Computed values

tetragonal Fe-Pd-Cu compound FePd4Cu3 (space group P4/mmm) | r2SCAN | J_s 0.45 T | DOS spin polarization at E_F -32 %
triclinic C28H26FeN4O18 (space group P-1) | r²SCAN+rVV10 | J_s 0.069 T | DOS spin polarization at E_F -83 %